| crystal | symmetry | case | functional | volume [Å³/atom] |
|---|---|---|---|---|
| rhombohedral Hg$_{2}$Cd$_{3}$S$_{4}$Se | R3m, rhombohedral | - | DFT (r2SCAN) | 26.3 |
| Mg6NiPtPd4 | I4/mmm | +0.8% uniaxial strain along [001] | hybrid DFT (HSE06) | 15.5 |
| trigonal Cd$_{5}$ZnTe$_{6}$ | P3m1, trigonal | - | DFT (r2SCAN) | 34.1 |
| monoclinic ordered Mg$_{0.125}$Zn$_{0.875}$O | Cm, monoclinic | biaxial ε$_{∥}$ = -0.8%, (100) plane | PET-OMAD-S+D3(BJ) (machine-learned potential) | 11.5 |